PdSO3 (space group P21/m) was studied in r2SCAN+rVV10, where its highest directional κ$_L$ at 300 K (r2SCAN+vdW) equals 10.6 W/(m·K).